Simulation summary

Compound	Space group	Functional	Result
C₈H₁₈Cl₃FeN₂O₆	C2	r²SCAN+U+rVV10	effective mass of holes at an angle of 4° to [101] 5.7 m_0; hole effective mass along b 40 m_0
La₂P₄O₁₃	C2/c	r2SCAN meta-GGA	hole effective mass along b 1.8 m_0; effective hole mass along the crystallographic c axis 3.6 m_0
RaPaO₂N	P4/mmm	r2SCAN meta-GGA	mh (∥ ab) 3.4 m_0; effective hole mass along the crystallographic c axis 0.38 m_0
SrCa2WO6	R-3	r2SCAN meta-GGA	mh (∥ ab) 3.5 m_0; effective hole mass along the crystallographic c axis 4.1 m_0
Ba(AsF₆)₂	P-1	r²SCAN+rVV10	effective mass of holes at an angle of 14° to [1−10] 13 m_0; hole mass 28° off the (010) normal 40 m_0
K2Po(OH)6	R-3	r2SCAN meta-GGA	mh (∥ ab) 4.4 m_0; effective hole mass along the crystallographic c axis 0.93 m_0
Tl₂Ag(CO₃)₂	C2/m	r2SCAN meta-GGA	hole effective mass along b 0.18 m_0; hole effective mass at 27° from the normal to the ab plane 12 m_0
AlCrV₂O₆	R3	r²SCAN+U	mh (∥ ab) 7.2 m_0; effective hole mass along the crystallographic c axis 5.0 m_0
KSr₃IrO₆	R-3c	r2SCAN meta-GGA	mh (∥ ab) 2.9 m_0; effective hole mass along the crystallographic c axis 1.7 m_0
Cs₂CuF₆	I4/mmm	r2SCAN meta-GGA	mh (∥ ab) 15 m_0
LaTi6O12	Cm	r²SCAN+U	hole effective mass along b 4.1 m_0; hole effective mass at 6° from the a axis 46 m_0
CaBiO₃	P2₁/c	r2SCAN meta-GGA	hole effective mass along b 0.69 m_0; effective hole mass parallel to a 1.1 m_0